Computed values

Calculations on the copper vacancy in triclinic CuP10 (space group P-1) (site 2i at 0.23 0.12 0.47, in the growth that favours it most) with r2SCAN+rVV10 with HSE06 band edges (remark: further charges may be stable) yield a formation energy with Fermi level at valence band top (charge +1) of 0.46 eV and a formation energy with Fermi level at valence band top (charge -1) of 1.48 eV. Calculations on nickel substituting for zirconium in monoclinic ZrO2 (in the growth that favours it most) with r2SCAN with HSE06 band edges yield a formation energy with Fermi level at valence band top (charge +1) of 2.36 eV, a formation energy with Fermi level at valence band top (charge 0) of 2.90 eV, a formation energy with Fermi level at valence band top (charge -1) of 4.43 eV, a formation energy with Fermi level at valence band top (charge -2) of 6.30 eV and a formation energy with Fermi level at valence band top (charge -3) of 11.68 eV.